Calculated properties

With r2SCAN+D4, we obtain for Ti2O3(C2O4) in C2/m a unit-cell volume (22 atoms) of 389.8 Å³.
Calculations on CaPd4ZnGa2 in R-3m with r2SCAN yield a unit-cell volume (hexagonal axes) of 403.4 Å³ and a number of formula units Z of 3.
Calculations on TiV2C in Cmcm with SevenNet-l3i5 (machine-learned potential) (remark: doubtful: it relaxed to a cell whose proportions differ from the given one's by over 8%) yield a unit-cell volume of 182.9 Å³ and a number of atoms in the cell of 16.
Calculations on FePtNi4 in P3m1 with PBEsol yield a unit-cell volume (6 atoms) of 69.47 Å³ and a volume per atom of 11.58 Å³.
Calculations on Pb2CoHgO4 in P4/mmm with PBEsol yield a unit-cell volume (8 atoms) of 129.3 Å³ and a volume per atom of 16.17 Å³.
With r2SCAN+D4, we obtain for Pt3Se4 in R-3m a unit-cell volume (hexagonal axes) of 422.3 Å³ and a number of formula units Z of 3.
Calculations on Fe10CoPt in P-1 with PET-OMat-S (machine-learned potential) yield a unit-cell volume of 145.0 Å³ and a number of formula units Z of 1.
Calculations on Au2Zn2Sn in P4/mbm with r2SCAN yield a unit-cell volume of 181.0 Å³ and a number of atoms in the cell of 10.
With rev-vdW-DF2, we obtain for ScGe2SbS5 in P3m1 a unit-cell volume (Z = 1) of 192.2 Å³.
Calculations on Sc4InAlN6 in C2/m with PET-OMat-S (machine-learned potential) yield a unit-cell volume (Z = 2) of 271.1 Å³ and a volume per atom of 11.30 Å³.
With HSE06+D3, we obtain for beta-PbF2 a unit-cell volume of 205.9 Å³ and a number of atoms in the cell of 12.
Calculations on WOS2 in P42_12 with r2SCAN+D4 yield a unit-cell volume (Z = 2) of 139.5 Å³.
With HSE06, we obtain for Rb3NaAu2Bi2 in Pm a unit-cell volume of 297.7 Å³ and a number of formula units Z of 1.
Calculations on MgZr2Rh3 in P4/mmm with PET-OMat-S (machine-learned potential) yield a unit-cell volume (6 atoms) of 103.0 Å³.
Calculations on Cu10Te4S13 in Cm with r2SCAN yield a unit-cell volume (Z = 2) of 1089 Å³.
With HSE06+D3, we obtain for CsAgCdTeSe in Pnma a unit-cell volume of 578.2 Å³, a number of atoms in the cell of 20 and a volume per atom of 28.91 Å³.
Calculations on Ba3ZrTi2O9 in Cmmm with rigid-ion Morse (force field) yield a unit-cell volume (Z = 2) of 404.0 Å³.
Calculations on Lu2Pd5PtSi in Cm with PBEsol yield a unit-cell volume (18 atoms) of 301.2 Å³.
With PET-MAD-S 1.6+D3(BJ) (machine-learned potential), we obtain for SiSe2 in P-3m1 a unit-cell volume of 64.00 Å³ and a number of formula units Z of 1.
With PBEsol+D3(BJ), we obtain for ZnSnO3 in R32 a unit-cell volume (hexagonal axes, Z = 6) of 341.2 Å³ and a volume per atom of 11.37 Å³.
With EAM (force field), we obtain for CoCu3Al6 in P3m1 a unit-cell volume of 158.5 Å³, a number of formula units Z of 1 and a volume per atom of 15.85 Å³.
With r2SCAN, we obtain for Ga2SbP in I-42d a unit-cell volume (16 atoms) of 386.1 Å³.
Calculations on NaCuSe in P6_3/mmc with PBEsol yield a unit-cell volume (6 atoms) of 118.7 Å³ and a volume per atom of 19.79 Å³.
Calculations on Sr2Ag2ZrS5 in C2/m with r2SCAN yield a unit-cell volume (20 atoms) of 451.0 Å³ and a volume per atom of 22.55 Å³.
Calculations on AlBr3 in C2/m with PBE+D3(BJ) yield a unit-cell volume of 434.3 Å³ and a number of atoms in the cell of 16.
Calculations on Cs4K2CuSi2O8 in P42/mnm with r2SCAN yield a unit-cell volume (Z = 2) of 668.8 Å³.
Calculations on YbSBr in Pmmn with r2SCAN+rVV10 yield a unit-cell volume (6 atoms) of 167.6 Å³.
Calculations on TiO2 in Pnma with MACE-MPA-0 (machine-learned potential) (remark: doubtful) yield a unit-cell volume (12 atoms) of 207.3 Å³.
With r2SCAN+U, we obtain for CrVO4 in Pnc2 a unit-cell volume (Z = 2) of 117.2 Å³ and a volume per atom of 9.770 Å³.
Calculations on Ti4C2ON in R-3m with r2SCAN yield a unit-cell volume (hexagonal axes) of 237.4 Å³ and a number of atoms in the cell of 24.
With GFN1-xTB (tight binding), we obtain for CdSnGa4O8 in F-43m a unit-cell volume (Z = 4) of 681.9 Å³.
Calculations on SnPbSi4Ge6 in C222 with SevenNet-l3i5 (machine-learned potential) yield a unit-cell volume of 593.7 Å³, a number of atoms in the cell of 24 and a volume per atom of 24.74 Å³.